Compound & Symmetry & Case & Functional & Remark & Enthalpy of solution of the dopant [eV] & Dopant solution enthalpy ΔH$_{sol}$ at the solid solubility limit [eV] & Change in supercell volume induced by a single dopant atom [Å^3] & Vacancy–solute binding energy E$_b$ [eV] \\
\hline
Pd16PbSi15 & Cm & dilute Pb solute & r²SCAN & - & 1.35 & 1.35 & 12.3 & 0.36 \\
LiAg40Au15 & P1 & dilute Li solute & r²SCAN & with the Li on Ag & -0.86 & 0.24 & -2.9 & -0.01 \\